Simulation summary

formula, functional, remark, result
β-Al0.5Ga1.5O3/β-AlIn0.25Ga0.75O3 on β-Al1.25Ga0.75O3(001), a dielectric-dependent hybrid+SOC, -, electron barrier from the first layer into the second 0.053 eV; calculated first layer's gap 5.703 eV; calculated second layer's gap 5.860 eV
"interface of InP₀.₃₇₅As₀.₆₂₅ with Hg₀.₀₆₂₅Cd₀.₉₃₇₅S₀.₃₁₂₅Se₀.₆₈₇₅, coherently strained to (110)-oriented InAs", HSE06+SOC, this method failed a lab check: barrier for electrons, electron barrier from the first layer into the second 0.120 eV